DFT results

We ran PBEsol on LaCu in Cmcm and found that its lowest optical phonon at the zone centre (negative if imaginary) is 80.89 cm⁻¹, its electron-phonon coupling constant λ is 0.672 and its electrons' mean free path at 300 K is 3.018 nm.
When La₂Ge₂Se in R3̄m is calculated with r2SCAN+rVV10, the states at the Fermi level per eV per atom of its element (La 5d) is 0.50, the states at the Fermi level per eV per atom of its element (La 4f) is 0.12, the states at the Fermi level per eV per atom of its element (Ge 4s) is 0.037, the states at the Fermi level per eV per atom of its element (Ge 4p) is 0.23 and the states at the Fermi level per eV per atom of its element (Se 4p) is 0.058.